Computed values

At the DFT (r2SCAN) level, an isolated Cu impurity in ZrTi3N4 in Pm-3m (remark: it replaces Ti) shows an enthalpy of solution at saturation of 1.21 eV and a volume change of 0.8 Å³ per solute atom.

According to DFT (r2SCAN), an isolated Mn impurity in ScCo3C in Pm-3m (remark: it replaces Sc) has an enthalpy of solution at saturation of 0.73 eV, a volume change of -4.2 Å³ per solute atom and a magnetic moment of the solute atom of 3.9 μ_B.